1. Al₂S₆Zn₃ (R3, No. 146): r²SCAN cell volume (hexagonal axes) 682.4 Å³, number of atoms in the cell 33
2. AlSb₃Sc₂ (P6̄m2, No. 187): PET-OMat-S (machine-learned potential) unit cell volume (6 atoms) 152.8 Å³